Computed values

Be2PtOs (Fm-3m, No. 225)
functional: r2SCAN
total spin moment per formula unit: 0.00 μB

PbMnPtO6 (P-31c)
functional: r2SCAN
total spin moment per formula unit: 0.00 μB